cubic LuMg(110) grown on monoclinic MoO2(10-1) by r²SCAN+rVV10 → work of separation 3.34 J/m², shortest distance across 1.96 Å, contact potential -0.909 eV
face-centered cubic Rh(100) grown on monoclinic Ga2O3(100) by r²SCAN+rVV10 (remark: this method failed a lab check: work of separation) → work of separation 1.24 J/m²
face-centered cubic Rh(110) grown on rhombohedral ZnSnF6(01-12) by r²SCAN+rVV10 (remark: this method failed a lab check: work of separation) → work of separation 0.531 J/m²
rhombohedral InF3(0001) grown on rhombohedral NiTiO3(0001) by r²SCAN+rVV10 → work of separation 1.36 J/m², shortest distance across 1.99 Å, interface dipole 1.31 eV
Fm-3m LaP(100) on Fm-3m CaO(100) by r²SCAN+rVV10 → work of separation 0.583 J/m², shortest distance across 2.50 Å, interface dipole 1.20 eV
3C-Ag(111) grown on triclinic Mg2V2O7(010) by r²SCAN+rVV10 (remark: this method failed a lab check: work of separation) → work of separation 0.53 J/m²
orthorhombic perovskite LaCrO3(001) grown on rhombohedral LaAlO3(10-14) by r²SCAN+rVV10 → work of separation 3.87 J/m², shortest distance across 1.89 Å, interface dipole -0.122 eV
Mg(0001)/SrHfO3(001) stack by r²SCAN+rVV10 (remark: this method failed a lab check: a work of adhesion's change between two substrates) → work of separation 0.980 J/m², work of adhesion (at most twice the metal's surface energy) 0.978 J/m², contact angle 61.7 degrees
cuprite Cu2O(111) grown on hexagonal perovskite Ba5Nb4O15(0001) by r²SCAN+rVV10 → work of separation 0.994 J/m², shortest distance across 1.91 Å, interface dipole 2.48 eV
tetragonal Ta4N5(100) grown on hexagonal NbB2(0001) by r²SCAN+rVV10 → work of separation 3.75 J/m², shortest distance across 2.08 Å, contact potential -1.09 eV
I4/mmm Ca4Sb2O(001) on F-43m AlAs(110) by r²SCAN+rVV10 → work of separation 0.445 J/m², shortest distance across 2.84 Å, interface dipole -0.835 eV
F-43m GaN(110) on P42/mnm MgTa2O6(100) by r²SCAN+rVV10 → work of separation 3.21 J/m², shortest distance across 1.87 Å, interface dipole -0.909 eV
B1 MgO(100) grown on half-Heusler LiAlGe(100) by r²SCAN+rVV10 → work of separation 0.882 J/m², shortest distance across 1.88 Å, interface dipole -2.15 eV
Mn5Si3-type Y5Si3(10-10) grown on cubic TiN(100) by r²SCAN+rVV10 → work of separation 1.68 J/m², shortest distance across 2.31 Å, contact potential 0.18 eV
CrSi2-type NbGe2(10-11) grown on yellow TlI(010) by r²SCAN+rVV10 (remark: this method failed a lab check: work of separation) → work of separation 0.597 J/m²
monoclinic NbAs2(001) grown on tetragonal InGaAs2(112) [zincblende (110)] by r²SCAN+rVV10 (remark: this method failed a lab check: work of separation) → work of separation 1.81 J/m²